formula; symmetry; theory; remark; formation energy from the elements [eV atom⁻¹]
NiAs-type RhBi; P63/mmc; DFT-r2SCAN; -; -0.19
Nb₄ZnLi₃O₁₂; P1; DFT-r2SCAN; -; -2.65
Mo₄Sr₂Si₃GeC₂; I4mm; vdW-DF-cx; doubtful: it includes the strain energy of another functional's geometry; -0.33
La₈Ge₃Se₅; R3̄m; PET-OMat-S (machine-learned potential); -; -1.62
CaY3CuAu3Si4; P63/mmc; DFT-r2SCAN; -; -0.82
Co₆Hf₂B; P4/mmm; DFT-r2SCAN; -; -0.23
YBi3Ge3Se9S3; R3c; DFT-r2SCAN; -; -0.58
NbY₂O₅; P1̄; DFT-r2SCAN; -; -3.42
Al₃GaZr₃; C2/m; DFT-r2SCAN; -; -0.55
MnCd₂CsI₈; P1̄; r2SCAN+U+rVV10; -; -0.78
Y4BiSeS2; P2/m; DFT-r2SCAN; -; -1.87
Sc3NiPd2; P-3m1; DFT-r2SCAN; -; -0.75
ordered Hf₀.₅Zr₁.₅S₃; C2/m; DFT-r2SCAN; -; -1.84
Zn₅Hg₃S₇Se; P3m1; MS2; doubtful: it includes the strain energy of another functional's geometry; -0.52
Cd₂Tl₂O₃; P2₁/c; DFT-HSE06; -; -0.62
NpGaInCl₆; P4₂nm; r2SCAN+U; -; -1.54
Bi₁₁Sb; Cm; r2SCAN+rVV10; -; 0.00
Co3Zn; P-6m2; r2SCAN+rVV10; doubtful: it includes the strain energy of another functional's geometry; 0.03
SnGaIrCa; Cmc2₁; DFT-r2SCAN; -; -0.65
C16H24Cl4CuN2; C2; r2SCAN+rVV10; -; -0.24
Ir2NiAgAl4; Cmmm; AM05; -; -0.62
TlKSe₂; I4/mcm; MS-B86bl; -; -0.65
CaSr₂BaSe₄; P2/m; optB88-vdW; -; -2.31
AuLi; Pmma; DFT-HSE06; -; -0.51